First-principles data

| crystal | space group | method | unit cell volume [Å³] | number of formula units Z |
|---|---|---|---|---|
| U2NiHgSn2 | P-6m2 | PET-OMat-S (machine-learned potential) | 130.6 | 1 |